Al<sub>3</sub>Cu<sub>6</sub>Li in P2<sub>1</sub>/m, #11, (100) surface plane | the study of adsorption in BEEF-vdW (on RPBE's structures) | spread of the adsorption energy of S over BEEF-vdW's ensemble: 0.20 eV